Simulation summary

HSEsol run on L12 VPd3 (remark: other calculations of this phase find no net moment) finished: total magnetization per formula unit = 1.91 μ_B
r²SCAN run on Y2NiRh4B4 (Fmmm) finished: total magnetization per formula unit = 0.00 μ_B
r2SCAN+U run on Cs2FeTiO4 (I-4) finished: total magnetization per formula unit = 0.00 μ_B
r²SCAN run on Sc2HfN3 (P-3m1) finished: total magnetization per formula unit = 0.00 μ_B
r2SCAN+U run on Li3Cu2W4O16 (P1) finished: total magnetization per formula unit = 0.00 μ_B
r2SCAN+rVV10 run on CsLiGa2Te2S2 (C2/m) finished: total magnetization per formula unit = 0.00 μ_B
r²SCAN run on Hf2Ni2Pb (Cmmm) finished: total magnetization per formula unit = 0.00 μ_B
r²SCAN run on LaOs3IrSb12 (R-3) finished: total magnetization per formula unit = 0.00 μ_B